Computed values

At the rev-vdW-DF2 level, ReS6Se2Sn3 in Pm (remark: another spin order may be lower) shows a net magnetic moment of 0.81 μB per formula unit.

At the HSE06 level, GeLa2MgO6 in P21/c shows a net magnetic moment of 0.00 μB per formula unit.

According to r²SCAN, B4Ir6Lu5Nb3 in Pmmm has a net magnetic moment of 0.00 μB per formula unit.

According to r2SCAN+rVV10, Fe3GeO4 in I-42m (remark: not the ground state) has a net magnetic moment of 12.0 μB per formula unit.

According to r2SCAN+rVV10, Bi3S6Sb in Pm has a net magnetic moment of 0.00 μB per formula unit.

At the r²SCAN level, HfN2Ta in Pbcm shows a net magnetic moment of 0.00 μB per formula unit.

According to r2SCAN+rVV10, H6MgO6Si in P1 has a net magnetic moment of 0.00 μB per formula unit.

According to r2SCAN+rVV10, B1 sodium bromide has a net magnetic moment of 0.00 μB per formula unit.